## ThNbN3 (space group Cmcm)
r2SCAN shifted to the HSE06 gap results
static index of refraction (electronic only): 2.82
high-frequency dielectric constant ε∞: 7.93
n at 589 nm: 3.05
Δn(λ → ∞): 0.121
optical birefringence at 589 nm: 0.190
direct absorption onset at α = 1 μm⁻¹: 2.51 eV

## Li2PdPb2 (space group Fddd, orthorhombic)
r2SCAN results
ΔHf: -0.39 eV per atom

## Ta2Nb7 (space group C2/m), W substituting for Nb (site 1 of 4), 1 in 28
r2SCAN results
electronic DOS in a window of about ±0.4 eV centered on the Fermi energy: 1.307 states/eV per atom

## PbSnCl6 (space group R-3)
r2SCAN+rVV10 shifted to the HSE06 gap results
static index of refraction (electronic only): 1.98
high-frequency dielectric constant ε∞: 3.93
n at 589 nm: 2.05
Δn(λ → ∞): 0.017
optical birefringence at 589 nm: 0.021
reciprocal dispersive power: 19